At the hybrid DFT (HSE06) level, Sr2CdP2 [Cmc21] (carriers: both) shows a HSE06 conduction-band effective mass in the light-mass direction of 0.18 m_e, a m_e* (HSE06, heaviest direction) of 0.23 m_e, a conduction-band DOS effective mass from HSE06 of 0.19 m_e, an assured conduction-band density of states effective mass at the HSE06 level of 0.19 m_e, an n-type Fermi surface complexity factor N_v*K* from HSE06 of 0.9 and an assured HSE06 conduction-band complexity factor of 0.9.
At the r2SCAN+D3(BJ) level, Ga5Al3TeSe7 [P3m1] (at 1.5 GPa) shows a calculated E_g^dir of 1.077 eV.
At the DFT (r2SCAN) level, the (110) NaSrZrSbO6 surface [F-43m] shows an E_vac − E_VBM of 6.64 eV.
According to DFT (r2SCAN), VMn2Ru [F-43m] has an unscreened free-carrier plasma energy ħω_p of 4.16 eV, an energy of the lowest plasmon mode of 14.37 eV, a solar absorptance α_s (opaque) of 41 %, a visible light transmission (VLT) through a 10 nm film of 16 % and an average interband dielectric loss factor ε″ over the 800–2500 nm band of 37.